[r2SCAN meta-GGA] Sc6Zn2Al [Immm]: energy above the convex hull = 58 meV per atom, E_coh per atom = 3.68 eV/atom, electronic density of states at the Fermi level N(E_F) = 0.89 per eV per atom, γ_band = 18.81 mJ/(mol K²), theoretical density = 3.69 g/cm^3
[r²SCAN+U] Sr2La6Cu7FeO20 [Pm]: energy above the convex hull = 0.0 meV per atom, electronic density of states at the Fermi level N(E_F) = 0.07 per eV per atom, γ_band = 5.8 mJ/(mol K²), theoretical density = 6.75 g/cm^3
[r2SCAN meta-GGA] EuNiH3 [Pm-3m]: energy above the convex hull = 20 meV per atom, E_coh per atom = 3.27 eV/atom, electronic density of states at the Fermi level N(E_F) = 0.43 per eV per atom, γ_band = 5.10 mJ/(mol K²), theoretical density = 7.57 g/cm^3
[r2SCAN meta-GGA] yttrium(II) oxide (YO) [R-3m]: energy above the convex hull = 88 meV per atom, E_coh per atom = 6.62 eV/atom, electronic density of states at the Fermi level N(E_F) = 0.18 per eV per atom, γ_band = 0.84 mJ/(mol K²), theoretical density = 4.82 g/cm^3